| crystal | space group | system | theory | remark | result |
|---|---|---|---|---|---|
| AgMg2InTe4 | I-42m | Ag vacancy | r²SCAN+rVV10 with HSE06 band edges | further charges may be stable | zero phonon line (electron capture at charge 0) 1.82 eV; relaxation energy (electron capture at charge 0) 0.31 eV; mean phonon energy (electron capture at charge 0) 19 meV; lower bound on the Huang Rhys factor (electron capture at charge 0) 16.7; classical barrier to nonradiative capture (electron capture at charge 0) 1.84 eV; emission peak if radiative (electron capture at charge 0) 1.51 eV |
| layered perovskite Ti2La2O7 | P2_1 | O-site F (F_O), on the 2a site, fractional coordinates 0.4, 0.76, 0.06 | r²SCAN with HSE06 band edges | further charges may be stable | zero phonon line (hole capture at charge 0) 3.99 eV; relaxation energy (hole capture at charge 0) 0.76 eV; mean phonon energy (hole capture at charge 0) 78 meV; lower bound on the Huang Rhys factor (hole capture at charge 0) 9.7; classical barrier to nonradiative capture (hole capture at charge 0) 3.44 eV; emission peak if radiative (hole capture at charge 0) 3.23 eV |
| HfNa2Si2O7 | P-1 | O-site N (N_O), site multiplicity 2, Wyckoff letter i, coordinates 0.22, 0.61, 0.83 | r²SCAN with HSE06 band edges | further charges may be stable | zero phonon line (electron capture at charge 0) 4.11 eV; relaxation energy (electron capture at charge 0) 1.43 eV; mean phonon energy (electron capture at charge 0) 83 meV; lower bound on the Huang Rhys factor (electron capture at charge 0) 17.1; classical barrier to nonradiative capture (electron capture at charge 0) 1.26 eV; emission peak if radiative (electron capture at charge 0) 2.68 eV |
| LaPS4 | I4_1/acd | S-site Cl (Cl_S), Wyckoff position 32g (0.1, 0.11, 0.0) | r²SCAN+rVV10 with HSE06 band edges | - | zero phonon line (hole capture at charge 0) 1.95 eV; relaxation energy (hole capture at charge 0) 1.17 eV; mean phonon energy (hole capture at charge 0) 22 meV; lower bound on the Huang Rhys factor (hole capture at charge 0) 53.6; classical barrier to nonradiative capture (hole capture at charge 0) 0.13 eV; emission peak if radiative (hole capture at charge 0) 0.78 eV |
| scheelite WCaO4 | - | Ca-site La (La_Ca) | r²SCAN with HSE06 band edges | further charges may be stable | zero phonon line (hole capture at charge 0) 4.46 eV; relaxation energy (hole capture at charge 0) 0.98 eV; mean phonon energy (hole capture at charge 0) 85 meV; lower bound on the Huang Rhys factor (hole capture at charge 0) 11.5; classical barrier to nonradiative capture (hole capture at charge 0) 3.09 eV; emission peak if radiative (hole capture at charge 0) 3.48 eV |
| Pr4Na5Si4O16F | I-4 | vacant O site (Va_O), Wyckoff position 8g (0.2, 0.77, 0.05) | r²SCAN with HSE06 band edges | further charges may be stable | zero phonon line (hole capture at charge 0) 3.49 eV; relaxation energy (hole capture at charge 0) 1.33 eV; mean phonon energy (hole capture at charge 0) 67 meV; lower bound on the Huang Rhys factor (hole capture at charge 0) 20.0; classical barrier to nonradiative capture (hole capture at charge 0) 0.87 eV; emission peak if radiative (hole capture at charge 0) 2.15 eV |
| Ba2YTaO6 | Fm-3m | Ti on Ta's site | r²SCAN with HSE06 band edges | The perfect crystal gains by a distortion that a defect or a carrier set off in another calculation, so it is probably unstable at 0 K, and these numbers are for the undistorted form | zero phonon line (electron capture at charge 0) 4.04 eV; relaxation energy (electron capture at charge 0) 1.26 eV; mean phonon energy (electron capture at charge 0) 54 meV; lower bound on the Huang Rhys factor (electron capture at charge 0) 23.5; classical barrier to nonradiative capture (electron capture at charge 0) 1.52 eV; emission peak if radiative (electron capture at charge 0) 2.77 eV |
| orthorhombic BeSiN2 | - | antisite Si on the Be sublattice (Si_Be) | r²SCAN with HSE06 band edges | further charges may be stable | zero phonon line (hole capture at charge 0) 4.68 eV; relaxation energy (hole capture at charge 0) 1.71 eV; mean phonon energy (hole capture at charge 0) 90 meV; lower bound on the Huang Rhys factor (hole capture at charge 0) 19.0; classical barrier to nonradiative capture (hole capture at charge 0) 1.30 eV; emission peak if radiative (hole capture at charge 0) 2.98 eV |
| SrBi6O20P4 | P-1 | vacant O site (Va_O), site multiplicity 2, Wyckoff letter i, coordinates 0.32, 0.91, 0.9 | r²SCAN with HSE06 band edges | further charges may be stable | zero phonon line (hole capture at charge 0) 2.56 eV; relaxation energy (hole capture at charge 0) 1.08 eV; mean phonon energy (hole capture at charge 0) 43 meV; classical barrier to nonradiative capture (hole capture at charge 0) 0.51 eV; emission peak if radiative (hole capture at charge 0) 1.49 eV; emission width at 300 K (hole capture at charge 0) 0.61 eV |
| InBiS3 | P2_1/m | Bi-site Sn (Sn_Bi) | r²SCAN+rVV10 with HSE06 band edges | further charges may be stable | zero phonon line (hole capture at charge -1) 1.05 eV; relaxation energy (hole capture at charge -1) 0.34 eV; mean phonon energy (hole capture at charge -1) 27 meV; lower bound on the Huang Rhys factor (hole capture at charge -1) 12.6; classical barrier to nonradiative capture (hole capture at charge -1) 0.37 eV; emission peak if radiative (hole capture at charge -1) 0.71 eV |
| wolframite-type TaScO4 | - | vacant O site (Va_O), Wyckoff position 4g (0.28, 0.39, 0.06) | DD-RSH-CAM | further charges may be stable | zero phonon line (hole capture at charge +1) 4.53 eV; relaxation energy (hole capture at charge +1) 1.33 eV; mean phonon energy (hole capture at charge +1) 57 meV; lower bound on the Huang Rhys factor (hole capture at charge +1) 23.1; classical barrier to nonradiative capture (hole capture at charge +1) 1.93 eV; emission peak if radiative (hole capture at charge +1) 3.20 eV |
| hexagonal BN | - | C at an interstitial site (C_i) | DFT-HSE06 | - | zero phonon line (electron capture at charge 0) 3.22 eV; emission peak if radiative (electron capture at charge 0) 2.51 eV; emission width at 300 K (electron capture at charge 0) 0.68 eV |
| WO8P2 | C2/m | H at an interstitial site (H_i) | r²SCAN+rVV10 with HSE06 band edges | further charges may be stable | zero phonon line (hole capture at charge 0) 2.60 eV; relaxation energy (hole capture at charge 0) 0.77 eV; mean phonon energy (hole capture at charge 0) 124 meV; lower bound on the Huang Rhys factor (hole capture at charge 0) 6.2; classical barrier to nonradiative capture (hole capture at charge 0) 1.10 eV; emission peak if radiative (hole capture at charge 0) 1.84 eV |
| Al4CO4 | Cmc2_1 | antisite Al on the C sublattice (Al_C) | r²SCAN with HSE06 band edges | further charges may be stable | zero phonon line (hole capture at charge -1) 3.37 eV; relaxation energy (hole capture at charge -1) 0.56 eV; emission peak if radiative (hole capture at charge -1) 2.82 eV; emission width at 300 K (hole capture at charge -1) 0.56 eV |
| zircon-type ScVO4 | I41/amd | V vacancy | r²SCAN with HSE06 band edges | further charges may be stable | zero phonon line (electron capture at charge +2) 2.34 eV |
| cation-ordered rocksalt NbLi3O4 | - | vacant O site (Va_O), Wyckoff position 24g (0.12, 0.12, 0.64) | r²SCAN with HSE06 band edges | further charges may be stable | zero phonon line (hole capture at charge +1) 3.50 eV; relaxation energy (hole capture at charge +1) 1.26 eV; mean phonon energy (hole capture at charge +1) 64 meV; lower bound on the Huang Rhys factor (hole capture at charge +1) 19.5; classical barrier to nonradiative capture (hole capture at charge +1) 1.01 eV; emission peak if radiative (hole capture at charge +1) 2.25 eV |
| K5Na3Mo4O16 | P1 | Na vacancy, site 1a at 0.34 0.67 0.68 | r²SCAN with HSE06 band edges | - | zero phonon line (electron capture at charge 0) 4.11 eV; relaxation energy (electron capture at charge 0) 2.50 eV; mean phonon energy (electron capture at charge 0) 44 meV; classical barrier to nonradiative capture (electron capture at charge 0) 0.26 eV; emission peak if radiative (electron capture at charge 0) 1.61 eV; emission width at 300 K (electron capture at charge 0) 0.94 eV |
| T-YTaO4 | I41/a | interstitial O | r²SCAN with HSE06 band edges | - | zero phonon line (electron capture at charge 0) 3.53 eV |
| perovskite RhLaO3 | - | antisite Rh on the La sublattice (Rh_La) | r²SCAN with HSE06 band edges | - | zero phonon line (hole capture at charge -1) 1.57 eV |
| HgZn2Te3 | Cc | Te vacancy, site 4a at 0.14 0.09 0.39 | r²SCAN+rVV10 with HSE06 band edges | - | zero phonon line (electron capture at charge -1) 0.77 eV; relaxation energy (electron capture at charge -1) 0.77 eV; mean phonon energy (electron capture at charge -1) 8 meV; lower bound on the Huang Rhys factor (electron capture at charge -1) 101.3; classical barrier to nonradiative capture (electron capture at charge -1) 0.00 eV |
| Zn2TiO4 | P4322 | Ti on Zn's site, site 4a at 0 0.24 0 | r²SCAN with HSE06 band edges | further charges may be stable | zero phonon line (hole capture at charge +1) 3.24 eV; relaxation energy (hole capture at charge +1) 0.88 eV; mean phonon energy (hole capture at charge +1) 67 meV; lower bound on the Huang Rhys factor (hole capture at charge +1) 13.2; classical barrier to nonradiative capture (hole capture at charge +1) 1.59 eV; emission peak if radiative (hole capture at charge +1) 2.36 eV |
| delta-UO3 | - | U-site W (W_U) | r²SCAN with HSE06 band edges | The perfect crystal gains by a distortion that a defect or a carrier set off in another calculation, so it is probably unstable at 0 K, and these numbers are for the undistorted form | zero phonon line (electron capture at charge +1) 2.20 eV; relaxation energy (electron capture at charge +1) 0.52 eV; mean phonon energy (electron capture at charge +1) 85 meV; classical barrier to nonradiative capture (electron capture at charge +1) 1.36 eV; emission peak if radiative (electron capture at charge +1) 1.68 eV; emission width at 300 K (electron capture at charge +1) 0.51 eV |
| In2Te2Se | Cc | Te-site N (N_Te), on the 4a site, fractional coordinates 0.15, 0.28, 0.9 | r²SCAN+rVV10 with HSE06 band edges | further charges may be stable | zero phonon line (electron capture at charge 0) 1.45 eV; relaxation energy (electron capture at charge 0) 0.31 eV; mean phonon energy (electron capture at charge 0) 21 meV; lower bound on the Huang Rhys factor (electron capture at charge 0) 15.0; classical barrier to nonradiative capture (electron capture at charge 0) 1.04 eV; emission peak if radiative (electron capture at charge 0) 1.14 eV |
| Zn3HgSe4 | Pmn2_1 | Zn-site Fe (Fe_Zn), on the 2a site, fractional coordinates 0, 0.83, 0.49 | r²SCAN+rVV10 with HSE06 band edges | further charges may be stable | zero phonon line (electron capture at charge +1) 0.98 eV; relaxation energy (electron capture at charge +1) 0.19 eV; mean phonon energy (electron capture at charge +1) 23 meV; lower bound on the Huang Rhys factor (electron capture at charge +1) 8.3; classical barrier to nonradiative capture (electron capture at charge +1) 0.83 eV; emission peak if radiative (electron capture at charge +1) 0.79 eV |
| 2H-WSe2 | P63/mmc | interstitial Ru | DD-RSH-CAM | - | zero phonon line (hole capture at charge 0) 0.81 eV; relaxation energy (hole capture at charge 0) 0.13 eV; mean phonon energy (hole capture at charge 0) 24 meV; lower bound on the Huang Rhys factor (hole capture at charge 0) 5.6; classical barrier to nonradiative capture (hole capture at charge 0) 0.87 eV; emission peak if radiative (hole capture at charge 0) 0.68 eV |
| zincblende MgTe | - | Mg-site Pr (Pr_Mg) | r²SCAN+rVV10 with HSE06 band edges | further charges may be stable | zero phonon line (hole capture at charge 0) 2.48 eV; relaxation energy (hole capture at charge 0) 0.20 eV; mean phonon energy (hole capture at charge 0) 31 meV; lower bound on the Huang Rhys factor (hole capture at charge 0) 6.3; classical barrier to nonradiative capture (hole capture at charge 0) 6.63 eV; emission peak if radiative (hole capture at charge 0) 2.29 eV |
| high-temperature clinoenstatite (MgSiO3) | C2/c | Mg-site Li (Li_Mg), 4e (0, 0.74, 0.25) | r²SCAN with HSE06 band edges | further charges may be stable | zero phonon line (electron capture at charge 0) 4.60 eV; relaxation energy (electron capture at charge 0) 1.43 eV; mean phonon energy (electron capture at charge 0) 83 meV; lower bound on the Huang Rhys factor (electron capture at charge 0) 17.1; classical barrier to nonradiative capture (electron capture at charge 0) 1.77 eV; emission peak if radiative (electron capture at charge 0) 3.18 eV |
| inverse spinel SnMg2O4 | Imma | Sn-site vanadium | r²SCAN with HSE06 band edges | - | zero phonon line (electron capture at charge +1) 2.48 eV; relaxation energy (electron capture at charge +1) 0.87 eV; mean phonon energy (electron capture at charge +1) 78 meV; lower bound on the Huang Rhys factor (electron capture at charge +1) 11.1; classical barrier to nonradiative capture (electron capture at charge +1) 0.75 eV; emission peak if radiative (electron capture at charge +1) 1.61 eV |
| GaBiTeO6 | P312 | vacant O site (Va_O) | r²SCAN with HSE06 band edges | further charges may be stable | zero phonon line (electron capture at charge +2) 2.20 eV; relaxation energy (electron capture at charge +2) 1.54 eV; mean phonon energy (electron capture at charge +2) 44 meV; lower bound on the Huang Rhys factor (electron capture at charge +2) 35.0; classical barrier to nonradiative capture (electron capture at charge +2) 0.07 eV |
| Sc2La2BaO7 | P4_2/mnm | vacant O site (Va_O), 8j, frac. coords. 0.3 0.3 0.29 | r²SCAN with HSE06 band edges | further charges may be stable | zero phonon line (hole capture at charge +1) 3.21 eV; relaxation energy (hole capture at charge +1) 0.82 eV; mean phonon energy (hole capture at charge +1) 53 meV; lower bound on the Huang Rhys factor (hole capture at charge +1) 15.5; classical barrier to nonradiative capture (hole capture at charge +1) 1.73 eV; emission peak if radiative (hole capture at charge +1) 2.39 eV |
| monoclinic La2SiO5 | - | vacant O site (Va_O), 4e (0.11, 0.13, 0.95) | r²SCAN with HSE06 band edges | further charges may be stable | zero phonon line (hole capture at charge +1) 3.62 eV; relaxation energy (hole capture at charge +1) 0.96 eV; mean phonon energy (hole capture at charge +1) 45 meV; lower bound on the Huang Rhys factor (hole capture at charge +1) 21.4; classical barrier to nonradiative capture (hole capture at charge +1) 1.82 eV; emission peak if radiative (hole capture at charge +1) 2.65 eV |
| NbDySr2O6 | P2_1/c | O-site N (N_O), 4e (0.35, 0.23, 0.05) | r²SCAN with HSE06 band edges | - | zero phonon line (electron capture at charge 0) 2.88 eV; relaxation energy (electron capture at charge 0) 1.34 eV; mean phonon energy (electron capture at charge 0) 51 meV; lower bound on the Huang Rhys factor (electron capture at charge 0) 26.5; classical barrier to nonradiative capture (electron capture at charge 0) 0.44 eV; emission peak if radiative (electron capture at charge 0) 1.53 eV |